Ca2MnSbO6 (P-1), at 600 K
functional: r2SCAN+U
κL,a: 2.9 W/m-K
lattice thermal conductivity along the b axis: 2.7 W/m-K
lattice thermal conductivity along the c axis: 3.3 W/m-K

infinite-layer LaNiO2, -0.8% biaxial strain in the (001) plane
functional: PBEsol+DMFT
max. long-lived d moment (PM state): 0.707 Bohr magnetons
highest instantaneous on-site magnetic moment of the d electrons: 1.082 Bohr magnetons
m*/m_band: 8.009

intermetallic Sr3AuIn (C2/m)
functional: DFT (r2SCAN)
R at λ = 450 nm: 56 %
R at λ = 550 nm: 56 %
R at λ = 633 nm: 60 %
R at λ = 650 nm: 60 %

intermetallic ZrPd3In2 (P4/mmm)
functional: DFT (r2SCAN)
number of 4d electrons per zirconium atom in filled states: 2.8
mean energy of the filled zirconium 4d states measured from the Fermi level: -2.89 eV
number of 4d electrons per palladium atom in filled states: 9.3
mean energy of the filled palladium 4d states measured from the Fermi level: -3.49 eV
number of 5s electrons per indium atom in filled states: 1.1
mean energy of the filled indium 5s states measured from the Fermi level: -6.28 eV

BiAs2S4 (P1), at 300 K
functional: r2SCAN+rVV10
frequency below which phonons contribute 50% of κL in 100 nm grains: 25 1/cm
frequency below which phonons contribute 90% of κL in 100 nm grains: 102 1/cm

intermetallic RhPdAgSn (F-43m)
functional: DFT (r2SCAN)
unscreened Drude plasma frequency ħω_p: 6.02 eV
−Re(ε)/Im(ε) at a wavelength of 633 nm: 0.25
solar-weighted absorptance of an optically thick sample: 40 %
luminous transmittance of a 10 nm thick film: 35 %
average interband contribution to Im(ε) in the 800–2500 nm range: 17

Te9S (P3121)
functional: DFT (r2SCAN)
mass density: 5.55 g/cc
energy relative to the most stable decomposition products: 12 meV/atom
cohesive energy per atom: 2.33 eV per atom

intermetallic Ba2CuAu6Ga (R-3m)
functional: DFT (r2SCAN)
ρ × λ (worst axis): 30.5 ×10⁻¹⁶ Ω m²

Hf18.4Zr12.5Al5.9O48.7N14.6 glass
functional: r2SCAN+rVV10
remark: a learned potential made the glass
ρ: 7.466 g/cc
E-modulus: 155.563 GPa
average cation coordination: 5.898
average nearest-neighbor bond length: 2.093 angstrom
formation energy E_f: -3.140 eV per atom

IrSe2 (Pnma)
functional: vdW-DF2
heat of formation: -0.29 eV per atom

rhodium iridium selenide (RhIrSe6) (P-1)
functional: DFT (r2SCAN)
R at λ = 450 nm: 47 %
R at λ = 550 nm: 48 %
R at λ = 633 nm: 49 %
R at λ = 650 nm: 49 %

rubidium lithium indium iodide (RbLiIn2I8) (P-3)
functional: r2SCAN+rVV10
electric field gradient Vzz at Rb: -0.04 ×10²¹ V/m²
EFG asymmetry parameter η at the Rb site: 0.00
absolute value of the nuclear quadrupole coupling constant of rubidium: 0.129 MHz
highest Rb NQR frequency: 0.064 MHz
electric field gradient Vzz at Li: 0.00 ×10²¹ V/m²
electric field gradient Vzz at In: -0.34 ×10²¹ V/m²

AgCuSO4 (I-4)
functional: DFT (r2SCAN)
distance between the nearest sulfur and oxygen atoms: 1.49 angstrom
distance between the nearest copper and oxygen atoms: 2.09 angstrom
distance between the nearest silver and oxygen atoms: 2.44 angstrom

intermetallic NbPt3 (I4/mmm)
functional: BEEF-vdW
remark: doubtful: it includes the strain energy of another functional's geometry
heat of formation: -0.62 eV per atom

C6H8CuN6O8 (P21/c)
functional: r2SCAN+rVV10
saturation magnetisation μ_0M_s: 0.046 T

SrLaSi2 (Pmc21)
functional: MACE-MPA-0 (machine-learned potential)
V/N: 26.3 Å^3/atom

Hf4AlC2P (P-6m2)
functional: DFT (r2SCAN)
electric field gradient Vzz at Al: -5.23 ×10²¹ V/m²
EFG asymmetry parameter η at the Al site: 0.00
absolute value of the nuclear quadrupole coupling constant of aluminum: 18.5 MHz
highest Al NQR frequency: 5.56 MHz
electric field gradient Vzz at C: 0.27 ×10²¹ V/m²
EFG asymmetry parameter η at the C site: 0.00

Ba3Hf3Sb2P4 (P-1)
functional: PET-MAD-S 1.6 (machine-learned potential)
V/N: 26.9 Å^3/atom

Tl5SbSe6 (C2/m)
functional: r2SCAN+rVV10
mean Tl Bader volume: 26.1 Å^3
mean Sb Bader volume: 22.4 Å^3
mean Se Bader volume: 29.6 Å^3

Y2IrO6 (P42/mnm)
functional: DFT (r2SCAN)
electron DOS mass mde: 4.3 m0
effective density of states in the conduction band at 300 K: 2.3e+20 per cm³
CB1–CB2 separation within the CBM spin channel: 0.00 eV
hole eff. mass: 2.0 m0
hole density-of-states effective mass: 2.1 m0
Nv at 300 K: 7.6e+19 per cm³

cesium calcium plutonium fluoride (CsCaPuF6) (Imma)
functional: r2SCAN+U
net magnetization: 0.56 μ_B/atom

intermetallic CoNi2Zn8 (Immm)
functional: DFT (r2SCAN)
electric field gradient Vzz at Co: -7.64 ×10²¹ V/m²
EFG asymmetry parameter η at the Co site: 0.14
absolute value of the nuclear quadrupole coupling constant of cobalt: 77.6 MHz
highest Co NQR frequency: 16.6 MHz
electric field gradient Vzz at Ni: 1.09 ×10²¹ V/m²
EFG asymmetry parameter η at the Ni site: 0.08

Cs5AtBr4 (Immm)
functional: hybrid DFT (HSE06)
calculated direct band gap: 4.56 eV
calculated band-gap energy (incl. SOC): 3.78 eV
calculated spin-orbit-corrected direct band-gap energy: 3.78 eV

Ca3Ag2In (P4/mmm)
functional: DFT (r2SCAN)
Ca 3d partial density of states at the Fermi level per eV per Ca atom: 0.57
Ag 4d partial density of states at the Fermi level per eV per Ag atom: 0.027
In 5s partial density of states at the Fermi level per eV per In atom: 0.043
In 5p partial density of states at the Fermi level per eV per In atom: 0.54